| Crystal | Symmetry | Functional | Result |
|---|---|---|---|
| Al₅Co₄Ru | P4/mmm | HISS | volume of the unit cell (Z = 1) 113.8 Å³ |
| In₃Sc₂YN₆ | P3̄m1 | rMS-RPBEl | unit-cell volume 153.6 Å³; number of atoms in the cell 12; volume per atom 12.80 Å³ |
| KTeOF₃ | P4₂/n | r2SCAN | unit cell volume (Z = 8) 802.1 Å³ |
| WNiRb₂S₄ | Fddd | r2SCAN+rVV10 | unit-cell volume (64 atoms) 1658 Å³ |
| GaBa₂CsTe₄ | Pnma | r2SCAN+rVV10 | cell volume 1246 Å³; number of formula units Z 4 |
| delta′-niobium(III) nitride | - | vdW-DF2 | unit cell volume (Z = 2) 46.17 Å³; volume per atom 11.54 Å³ |
| tin(IV) oxide | P3₂21 | PBE | unit cell volume 165.0 Å³; number of atoms in the cell 9 |
| Al₂ZnCa | R3̄m | AM05 | unit cell volume (hexagonal axes, Z = 3) 257.8 Å³ |